AlCuLu (P-62m) was studied in r²SCAN+rVV10, where its solar absorption efficiency of a flat surface equals 40 %, its LSPR quality factor −ε′/ε″ (λ = 633 nm) equals 0.14, its reflectivity at 633 nm equals 55 %, its luminous transmittance in daylight (10 nm film) equals 25 % and its polarization contrast in reflectance at 633 nm equals 2 points.
Within PBE, NiFe2Mo2Si4 (P3m1) is found to have a volume per atom of 14 A^3/atom.
Within r2SCAN, MnCuKF6 (P2/m) is found to have a volume per atom of 14 A^3/atom.
Within r2SCAN, RhCaRbH6 (F-43m) is found to have a Raman scattering efficiency of the strongest peak in the 1800–2800 cm⁻¹ range of 469.5 10⁻⁹ per cm and steradian.
Within r2SCAN, AuCoZr6 (Pm-3) is found to have a mass density of 8.23 g cm⁻³, an energy relative to competing phases of 137 meV atom⁻¹, a cohesion energy of 5.42 eV/atom and a DOS(E_F) of 1.23 per eV per atom.
Within PBEsol+DMFT at 600 K with a fixed double counting, paramagnetic, AlFe4Si8 (P4/mmm) (double counting: fixed, kelvin: 600) is found to have a paramagnetic DMFT band gap of 0.0 eV, a DMFT quasiparticle mass enhancement m*/m_b of 1.2, a Sommerfeld coefficient γ per formula unit from DMFT of 7.9 mJ/(mol K²), a largest PM-state long-lived site magnetic moment along one axis calculated with DMFT of 0.1 μB and a largest instantaneous local magnetic moment along one axis from DMFT of 1.58 μB.
A sheet of GeSSe (P3m1) (4 layers) was studied in LDA, where its cleaving energy equals 0.2 J/m^2.
Within r2SCAN, CaPdAs (P-6m2) is found to have a spectral width of the transparent region above the lowest plasmon frequency of 0.00 eV, an energy width of the hyperbolic regime of 0.46 eV, a chroma √(a*² + b*²) of 8, a lightness in CIE L*a*b* colour space of 66, a CIELAB a* of 0.00 and a b* (yellowness/blueness) of -8.
B2S2O9 (C2) was studied in r²SCAN+rVV10, where its mass density equals 2.81 g cm⁻³, its energy relative to competing phases equals -56 meV atom⁻¹ and its cohesion energy equals 5.20 eV/atom.
SiO2: α-quartz with 3 O added, in charge state −2, structure 6f1fa6 was studied in PBEsol, where its energy relative to the initial configuration equals 0.51 eV.
Fe2Ti (Fd-3m) (no spin) was studied in PBE, where its mass density equals 7.22 g cm⁻³, its cohesion energy equals 5.26 eV/atom and its DOS(E_F) equals 1.82 per eV per atom.
IrZr3 (I-42m) was studied in r²SCAN+rVV10, from the Fermi surface, where its mean intraband plasma frequency equals 2.04 eV.
Within r²SCAN, for the best-conducting or the mean polarisation, SnPd3Po (P-6m2) is found to have a lowest plasmon excitation energy (polarization-averaged or polarized along the best-conducting direction) of 12.33 eV.
RbSnSb (P63mc) was studied in r2SCAN, where its calculated direct band gap equals 0.52 eV.
Within r2SCAN, the (11-20) surface of ZnHgSeTe (R3m) (8.6 Å film) is found to have an average nearest-neighbour interatomic distance of 2.547 Å, a separation of the film's two opposite outermost atomic planes of 7.583 Å and a min. internuclear distance of 2.425 Å.
Sn2Ba (P-3m1) was studied in r2SCAN, where its energy width of the hyperbolic regime equals 0.00 eV, its chroma √(a*² + b*²) equals 2, its lightness in CIE L*a*b* colour space equals 75, its CIELAB a* equals 0.00, its b* (yellowness/blueness) equals -2 and its solar absorption efficiency of a flat surface equals 53 %.
Within PBEsol, PtCr3N (Pm-3m) (+2.4% biaxial strain in the (111) plane) is found to have a volume per atom of 11 A^3/atom.
Within rev-vdW-DF2, LiErS2 (R-3m) is found to have an E_f of -1.9 eV/atom.
Within PBEsol, face-centered cubic Re is found to have a unit-cell parameter a of 3.880 Å, a mass density of 21.17 g cm⁻³ and an average nearest-neighbour interatomic distance of 2.744 Å. Measurements on Re (P63/mmc) find a density of 20.8 g/cm³ (298 K).
Within r²SCAN, averaged at 300 K, Ga2MgSi2O8 (Cmce) is found to have a direction-averaged hole mass of 2.42 m_e.
TaCuAg2Se4 (P-42m) was studied in PBE, where its volume per atom equals 28 A^3/atom.
Within vdW-DF-C09, a sheet of ZrHf2Se6 (C2/m) (2 layers) is found to have a cleaving energy of 0.4 J/m^2.
Within PBE+D3(BJ), a sheet of PtSe2 (two layers, turned 180°, Se over Se) is found to have an interlayer binding energy of the bilayer of 0.280 J/m^2.
Within PBE, FeZr3B5 (Amm2) is found to have an E_f of -0.7 eV/atom.
Within PBEsol, tetragonal TlInSe2 (I4/mcm) is found to have a softest optical mode frequency at q = 0 (negative if unstable) of 18.67 cm^-1.
ThAl2CaO6 (P2_1/m) was studied in r2SCAN, where its E_ST(h⁺) equals 0.43 eV and its hole polaron level depth (ε_pol − E_VBM) equals 1.48 eV.
Within PET-MAD-S 1.6 (machine-learned potential), Nowotny–Juza ZnLiN (at 5 GPa) is found to have a softest optical mode frequency at q = 0 (negative if unstable) of 366.3 cm^-1, a Tr(κ_L)/3 at 300 K of 20.35 W/mK and a directionally averaged lattice thermal conductivity at 300 K without isotope scattering of 25.48 W/mK.
beta-UCdO4 was studied in PBE, where its mass density equals 7.78 g cm⁻³, its energy relative to competing phases equals -36 meV atom⁻¹ and its cohesion energy equals 5.69 eV/atom.
Within PET-OMAD-S (machine-learned potential), MgLiBi (F-43m) is found to have a K_0 of 39 GPa.
Within LDA, GaBP2 (P-4m2) (remark: doubtful: the gap is so narrow that the bands may be inverted) is found to have a harmonic mean of the directional hole effective masses of 0.237 m_e.
2H-AlP was studied in PBEsol, where its stiffness matrix element C44 equals 35.93 GPa, its frequency of the highest optical mode at Γ in the computed cell equals 433.2 cm^-1, its Poisson's ratio (Voigt–Reuss–Hill average) equals 0.283, its polycrystalline longitudinal elastic wave velocity v_l equals 7.870 km/s, its aggregate shear-wave velocity V_S equals 4.328 km/s and its θ_D from elastic constants equals 525.1 K. In experiments on AlP (F-43m), the Debye temperature is 687 K (300 K).
Within PBE, Al3P2As (I-4m2) is found to have an ε(0) of 11.